Simulation summary

compound & space group & system & theory & remark & result & measured \\
\hline
GeV(BO3)2 & R-3 & - & r2SCAN+U & - & average Bader volume per Ge atom 6.0 Å3; average Bader volume per V atom 10.1 Å3; average Bader volume per B atom 1.4 Å3; average Bader volume per O atom 11.8 Å3 & - \\
lanthanum indium sulfide (LaInS$_3$) & #62 & at T = 300 K & DFT (r2SCAN) & - & median phonon MFP for thermal transport 17 nm; median velocity of the phonons responsible for heat conduction 2.4 km s⁻¹; median heat-carrier lifetime 6.3 ps & - \\
Hg(NO$_3$)I & #62 & - & r2SCAN+rVV10 & - & computed band gap energy E$_g$ of the free-standing monolayer 2.86 eV; computed minimum direct band gap of the monolayer 2.93 eV; computed monolayer band gap with spin-orbit coupling 2.78 eV & - \\
PdGeS$_3$ & #12 & - & rev-vdW-DF2 & - & ρ 4.24 g cm⁻³; E$_{compound}$ − E$_{competing}$ phases -5 meV/atom & PdGeS3 (monoclinic): density 4.298 g/cm³ (X-ray density) \\
intermetallic NbPt$_8$ & #139 & - & GFN1-xTB (tight binding) & without LO-TO splitting & ω$_{max}$(Γ) 140 cm^-1 & - \\
rhodium bismuth telluride (Rh$_3$BiTe) & #26 & - & DFT (r2SCAN) & - & number of 5s electrons per tellurium atom in filled states 1.7; band center ε_5s − E$_F$ of occupied Te states -12.58 eV; number of 5p electrons per tellurium atom in filled states 3.9; band center ε_5p − E$_F$ of occupied Te states -4.59 eV & - \\
sodium platinum hydride (Na$_2$PtH$_6$) & #225 & Na self-interstitial, chemical potentials set by the host's decomposition products & r2SCAN with HSE06 band edges & - & formation energy ΔE$_f$ with the Fermi level at the center of the bandgap -0.77 eV & - \\
ZnS & P3m1 & - & DFT (PBEsol) & - & computed VBM–CBM gap 2.10 eV & ZnS (zinc-blende, F-43m): band gap 3.67 eV (298 K, direct, optical absorption) \\